Simulation summary

[r2SCAN] NaYMgWO6 (P21): maximum longitudinal piezoelectric stress coefficient = 0.74 C/m2, largest longitudinal piezoelectric charge coefficient = 3.4 pC/N, maximum shear piezoelectric coefficient d = 6.7 pC/N, abs(dh) = 3.5 pC/N, longitudinal g_max = 24.2 mV m/N, highest electromechanical coupling constant K² (thickness mode) = 1.6 %
[r2SCAN and HSE06] orthorhombic Tb3ReO7 (Amm2, orthorhombic): maximum longitudinal piezoelectric stress coefficient = 1.73 C/m2, largest longitudinal piezoelectric charge coefficient = 13.7 pC/N, maximum shear piezoelectric coefficient d = 13.8 pC/N, abs(dh) = 8.5 pC/N, longitudinal g_max = 69.2 mV m/N, highest electromechanical coupling constant K² (thickness mode) = 9.7 %
[r2SCAN] monoclinic SrLaMgTaO6 (Pc, monoclinic): maximum longitudinal piezoelectric stress coefficient = 0.34 C/m2, largest longitudinal piezoelectric charge coefficient = 1.8 pC/N, maximum shear piezoelectric coefficient d = 3.1 pC/N, abs(dh) = 0.9 pC/N, longitudinal g_max = 8.7 mV m/N, highest electromechanical coupling constant K² (thickness mode) = 0.2 %
[r2SCAN] tetragonal Hf2NiRuSb2 (I-42d, tetragonal): maximum longitudinal piezoelectric stress coefficient = 0.31 C/m2, largest longitudinal piezoelectric charge coefficient = 2.1 pC/N, maximum shear piezoelectric coefficient d = 3.7 pC/N, abs(dh) = 0.0 pC/N, longitudinal g_max = 9.8 mV m/N, highest electromechanical coupling constant K² (thickness mode) = 0.2 %
[r2SCAN] Sr3La(CN2)2F5 (Cm): maximum longitudinal piezoelectric stress coefficient = 0.56 C/m2, largest longitudinal piezoelectric charge coefficient = 11.3 pC/N, maximum shear piezoelectric coefficient d = 24.0 pC/N, abs(dh) = 2.3 pC/N, longitudinal g_max = 101 mV m/N, highest electromechanical coupling constant K² (thickness mode) = 2.6 %
[r2SCAN+rVV10 and r2SCAN] monoclinic ordered ZnSnAs1.5P0.5 (C2, monoclinic): maximum longitudinal piezoelectric stress coefficient = 0.08 C/m2, largest longitudinal piezoelectric charge coefficient = 0.7 pC/N, maximum shear piezoelectric coefficient d = 1.0 pC/N, abs(dh) = 0.5 pC/N, longitudinal g_max = 5.0 mV m/N, highest electromechanical coupling constant K² (thickness mode) = 0.0 %
[r2SCAN and HSE06] lacunar spinel AlMo4S8 (F-43m, cubic): maximum longitudinal piezoelectric stress coefficient = 0.00 C/m2, largest longitudinal piezoelectric charge coefficient = 0.0 pC/N, maximum shear piezoelectric coefficient d = 0.0 pC/N, abs(dh) = 0.0 pC/N, longitudinal g_max = 0.0 mV m/N, highest electromechanical coupling constant K² (thickness mode) = 0.0 %
[r2SCAN] orthorhombic NaH2PO4·2H2O (P212121, orthorhombic): maximum longitudinal piezoelectric stress coefficient = 0.05 C/m2, largest longitudinal piezoelectric charge coefficient = 1.4 pC/N, maximum shear piezoelectric coefficient d = 3.2 pC/N, abs(dh) = 0.0 pC/N, longitudinal g_max = 31.8 mV m/N, highest electromechanical coupling constant K² (thickness mode) = 0.1 %